Simulation summary

Within r2SCAN, a (100)-oriented surface of TbCu4Ag in F-43m (Ag-terminated, with 2 Cu beneath) is found to have a vacuum work function of 4.26 eV.
Within r2SCAN, a (151)-oriented surface of MoIr5 in Cmmm is found to have a vacuum work function of 5.08 eV.
A (001)-oriented surface of TaNb2VTe8 in P-1 was studied in r2SCAN, where its vacuum work function equals 4.94 eV.
The (11-20) surface of Ba5Mg18Si13 in P-62m (ending in 2 Mg over 2 Ba) was studied in r2SCAN, where its vacuum work function equals 2.21 eV.
Within r2SCAN, the (100) surface of ZrCuGeAs in P4/nmm (ending in ZrCuGeAs over ZrCuGeAs) is found to have a vacuum work function of 4.49 eV.
Within r2SCAN, the (110) surface of TmAu2 in I4/mmm (ending in TmAu2 over TmAu2) is found to have a vacuum work function of 3.97 eV.
The (110) surface of CsCrN2 in Fd-3m was studied in r2SCAN, where its vacuum work function equals 1.57 eV.
Within r2SCAN+rVV10, a (100)-oriented surface of ordered La3IrTe0.5Se1.5 in C2/m (La-terminated, with TeSe beneath) is found to have a vacuum work function of 2.66 eV.
Within PBEsol, a (116)-oriented surface of PrPd2As2 in I4/mmm is found to have a vacuum work function of 3.79 eV.
The (010) surface of Zr2Pt2Ga in C2/c (5.6 Å film) was studied in vdW-DF2, where its vacuum work function equals 4.16 eV.
Within r2SCAN, a (111)-oriented surface of Cu7Ag in Fm-3m (Cu3Ag-terminated, with 4 Cu beneath) is found to have a vacuum work function of 4.70 eV.
A (110)-oriented surface of L12 TiCo3 (terminated by 2 Co, with TiCo beneath) was studied in r2SCAN, where its vacuum work function equals 4.63 eV.